At the PBEsol level, IrSi [Pnma] (on the lattice of NiSi) shows a mean nearest-neighbour (NN) spacing of 2.289 Å and a ⟨d⟩ from the Ir site to its 10 NNs of 2.469 Å. At the PBEsol level, the (11-20) surface of CdZnO2 [R3m] (8.4 Å film) shows a mean nearest-neighbour (NN) spacing of 1.971 Å, a slab thickness between the outermost nuclei of 7.148 Å and a shortest nearest-neighbor distance of 1.856 Å. According to r²SCAN, anti-La2O3-type Mg₃Sb₂ (biaxially strained by +3% in the (0001) plane, cell otherwise fixed) has a mean nearest-neighbour (NN) spacing of 2.942 Å, a shortest Sb–neighbor distance in the first coordination shell of 2.880 Å and a longest Sb–neighbour distance in the first coordination sphere of 3.190 Å. At the r²SCAN level, C₆Y [Pm3̄m, No. 221] (with the lattice vectors of YB₆) shows a mean nearest-neighbour (NN) spacing of 1.543 Å and a ⟨d⟩ from the C site to its 5 NNs of 1.836 Å.